Computed values

Y₃AgSiS₇ (P6₃, #173) / r²SCAN / unit cell volume 495.6 Å³ / number of atoms in the cell 24 / volume per atom 20.65 Å³
indium(III) arsenide / rev-vdW-DF2 / unit cell volume 231.9 Å³ / number of formula units Z 4
Pd₅Al₃ (Cmmm, #65) / PET-MAD-S 1.6 (machine-learned potential) / unit cell volume 229.9 Å³ / number of atoms in the cell 16
Mg₅CuHg₃ (P3̄1m, #162) / r²SCAN / unit cell volume (Z = 2) 348.3 Å³
ZnSc₂O (R3m, #160) / SevenNet-l3i5 (machine-learned potential) / unit cell volume (hexagonal axes, Z = 3) 192.1 Å³ / volume per atom 16.01 Å³
Ge₄F₄I₃Br (Cm, #8) / r2SCAN+rVV10 / unit cell volume (24 atoms) 591.7 Å³
TiSi2O6 (C2) / PBE / unit cell volume (18 atoms) 277.0 Å³
NaGaSnP2 (R3m) / HSE06 / unit cell volume (hexagonal axes) 347.2 Å³ / number of atoms in the cell 15 / volume per atom 23.15 Å³
LiLa₂CuO₂S₂ (P4̄m2, #115) / vdW-DF-C09 / unit cell volume (8 atoms) 133.4 Å³
Pd2B (Pnnm) / r2SCAN+SOC / unit cell volume (Z = 2) 76.12 Å³
HfAgF₆ (R3̄, #148) / PBEsol (remark: doubtful: it relaxed to a cell whose proportions differ from the given one's by over 8%) / unit cell volume (hexagonal axes, Z = 3) 409.5 Å³
CeNdO2Cl2 (P4mm) / r2SCAN+U / unit cell volume (Z = 1) 113.2 Å³ / volume per atom 18.86 Å³
cadmium diphosphide (Pna2₁, #33) / PBEsol / unit cell volume (12 atoms) 274.4 Å³
cubic cadmium selenide (F4̄3m, #216) / r²SCAN / unit cell volume 231.2 Å³ / number of formula units Z 4
Rb₄Zn₉Sb₁₄ (P23, #195) / HSE06 / unit cell volume 1643 Å³ / number of formula units Z 2 / volume per atom 30.43 Å³
AgHg(CO₃)₂ (C2/c, #15) / r²SCAN / unit cell volume (40 atoms) 485.2 Å³ / volume per atom 12.13 Å³
TiRh2Al3 (P4/mmm) / mBEEF / unit cell volume 84.17 Å³ / number of atoms in the cell 6
ScNiCoIn (F4̄3m, #216) / LDA (remark: doubtful) / unit cell volume (Z = 4) 225.6 Å³
HfCu₂Si₂ (I4/mmm, #139) / PBEsol / unit cell volume 138.6 Å³ / number of atoms in the cell 10 / volume per atom 13.86 Å³
body-centered cubic arsenic / PBE+D3(BJ) / unit cell volume 36.15 Å³ / number of atoms in the cell 2
Li₂InGaSe₄ (I4̄2m, #121) / r2SCANh / unit cell volume (16 atoms) 390.3 Å³
InSb (P4/mmm) / PBEsol / unit cell volume (4 atoms) 111.3 Å³
Y₂GeSe (R3̄m, #166) / HSE06 / unit cell volume (hexagonal axes, 12 atoms) 300.0 Å³
NbVS₄ (C2/m, #12) / r2SCAN+D3(BJ) / unit cell volume (Z = 4) 443.0 Å³